First-principles data

Compound; Symmetry; Functional; Result; experiment
NaHfON; R-3m; DFT (r2SCAN); "calculated density 7.67 g/cm^3; E_coh per atom 5.98 eV atom⁻¹"; -
KLa4Ti3NbO15; P-3; DFT (r2SCAN); "calculated density 5.95 g/cm^3; decomposition energy (negative if stable) 29 meV per atom; E_coh per atom 6.77 eV atom⁻¹"; -
Ce3O3Br2; P4/nmm; r2SCAN+rVV10; "calculated density 6.33 g/cm^3; decomposition energy (negative if stable) 30 meV per atom; E_coh per atom 6.20 eV atom⁻¹"; -
ScZnH; P4/mmm; DFT (r2SCAN); "calculated density 4.91 g/cm^3; decomposition energy (negative if stable) 255 meV per atom; E_coh per atom 2.93 eV atom⁻¹; electronic DOS g(EF) 0.24 per eV per atom"; -
Co7Pt; Fm-3m; DFT (r2SCAN); "calculated density 10.90 g/cm^3; E_coh per atom 4.85 eV atom⁻¹; electronic DOS g(EF) 0.809 per eV per atom"; -
In(OH)3; R3c; DFT (r2SCAN); "calculated density 4.24 g/cm^3; decomposition energy (negative if stable) 43 meV per atom; E_coh per atom 3.89 eV atom⁻¹"; In(OH)3 (dzhalindite, Im-3): density = 4.34 g/cm³ (X-ray density from cell)
cubic CuFe2O4; Fd-3m; r2SCAN+rVV10; "calculated density 5.47 g/cm^3; decomposition energy (negative if stable) 117 meV per atom; E_coh per atom 4.97 eV atom⁻¹; electronic DOS g(EF) 0.35 per eV per atom"; density = 5.42 g/cm³ (cubic spinel, X-ray density)
Ta4NiP; P4/mcc; DFT (r2SCAN); "calculated density 14.61 g/cm^3; E_coh per atom 7.15 eV atom⁻¹; electronic DOS g(EF) 0.65 per eV per atom"; -